Calculated properties

Formula & Symmetry & Functional & Result \\
\hline
NaPbIrH6 & P3m1 & DFT (r2SCAN) & conventional cell volume (9 atoms) 106.0 Å³ \\
HgThMoSe6 & P-4 & r2SCAN+rVV10 & cell volume V 265.8 Å³; number of atoms in the cell 9 \\
ordered Bi2Se0.5S1.5Te & Pm & rVV10 & conventional cell volume 303.2 Å³; number of atoms in the cell 10; volume per atom 30.32 Å³ \\
Ba2CoTaSe6 & P-3m1 & DFT (r2SCAN) & unit cell volume 256.6 Å³; number of formula units Z 1; volume per atom 25.66 Å³ \\
Cr3Si-type Nb3Sb & - & DFT (r2SCAN) & conventional cell volume (8 atoms) 147.2 Å³; volume per atom 18.40 Å³ \\
Al2Ga2PAs3 & Cm & SevenNet-0 (machine-learned potential) & unit-cell volume (16 atoms) 366.5 Å³; volume per atom 22.90 Å³ \\
Cu3RhF8 & P1 & r2SCAN+U & cell volume (12 atoms) 159.6 Å³ \\
NaLiHfF6 & P312 & DFT (LDA) & cell volume V (Z = 1) 103.4 Å³ \\
GeO2 & Pnma & PET-OMAD-S (machine-learned potential) & unit-cell volume (Z = 4) 145.9 Å³; volume per atom 12.16 Å³ \\
MgSn(BO3)2 & R-3 & DFT (r2SCAN) & unit cell volume (hexagonal axes, 30 atoms) 287.7 Å³; volume per atom 9.590 Å³ \\
C8H7NO6 & P21/m & r2SCAN+rVV10 & unit cell volume (Z = 2) 407.9 Å³ \\
Ga3Al3As5Sb & P3m1 & SevenNet-l3i5 (machine-learned potential) & volume of the conventional unit cell 298.0 Å³; number of atoms in the cell 12 \\